[GAM] NbVC [P2_1/m, monoclinic]: unit cell volume (Z = 2) = 74.18 Å³
[WC] face-centered cubic Zr: unit-cell volume = 89.64 Å³, number of atoms in the cell = 4
[r²SCAN] V6Ni5Cu4 [P4_2/mnm, tetragonal]: unit cell volume (Z = 2) = 357.6 Å³
[PBEsol] Pd5AuSn4 [Immm]: volume of the unit cell = 376.0 Å³, number of atoms in the cell = 20
[HSE06] CaSn2Te3 [Immm, orthorhombic]: unit cell volume = 390.5 Å³, number of formula units Z = 2
[PBEsol] VCuAu [Ama2]: unit-cell volume (Z = 4) = 167.2 Å³, volume per atom = 13.93 Å³
[r²SCAN] BaAgPb4 [Cmcm]: conventional cell volume = 742.1 Å³, number of atoms in the cell = 24
[r²SCAN] DyPdAuSi2 [I-4m2, tetragonal]: conventional cell volume (Z = 2) = 174.9 Å³
[r²SCAN+rVV10] Zn2SiTe4 [I-4, tetragonal]: conventional cell volume (Z = 2) = 406.7 Å³
[PBEsol] Hg5Se4Te [R3m, rhombohedral]: unit cell volume (hexagonal axes) = 903.3 Å³, number of formula units Z = 3
[PBEsol] Mn3Co4Ge [P4/mmm, tetragonal] (remark: doubtful: it relaxed to a cell whose proportions differ from the given one's by over 8%): volume of the unit cell (8 atoms) = 89.99 Å³, volume per atom = 11.25 Å³
[r²SCAN] normal spinel Mg2TiO4 [Fd-3m]: unit cell volume (Z = 8) = 588.1 Å³, volume per atom = 10.50 Å³
[SevenNet-0 (machine-learned potential)] Cd8Se3STe4 [P3m1, trigonal]: conventional cell volume = 521.6 Å³, number of atoms in the cell = 16
[r²SCAN+rVV10] HfTiNbN3 [P3m1]: volume of the unit cell = 64.01 Å³, number of formula units Z = 1
[r²SCAN] MgYIr2Ga2 [P-3m1, trigonal]: unit cell volume (6 atoms) = 105.6 Å³
[r²SCAN+rVV10] SnO(SeO4) [C2/c, monoclinic]: unit cell volume = 392.8 Å³, number of formula units Z = 4, volume per atom = 14.03 Å³